Within r2SCAN+rVV10, Ag2SnAsTe4 (P2/m) is found to have an interband ε_2 at 0.5 eV of 11, an interband ε_2 at 0.75 eV of 32, an interband ε_2 at 1 eV of 38, an interband ε_2 at 1.25 eV of 23, an interband ε_2 at 1.5 eV of 40 and an interband ε_2 at 2 eV of 42.
AuAgZr4C2 (Amm2) was studied in r²SCAN, where its interband ε_2 at 0.5 eV equals 55, its interband ε_2 at 0.75 eV equals 34, its interband ε_2 at 1 eV equals 29, its interband ε_2 at 1.25 eV equals 21, its interband ε_2 at 1.5 eV equals 20 and its interband ε_2 at 2 eV equals 18.
Within r²SCAN, RhTa2Zr2 (I4/mmm) is found to have an interband ε_2 at 3 eV of 14 and an interband ε_2 at 5 eV of 11.
Within r²SCAN, Tl3Ho5 (P6_3/mcm) is found to have an interband ε_2 at 0.5 eV of 42, an interband ε_2 at 0.75 eV of 34, an interband ε_2 at 1 eV of 24, an interband ε_2 at 1.25 eV of 22, an interband ε_2 at 1.5 eV of 22 and an interband ε_2 at 2 eV of 19.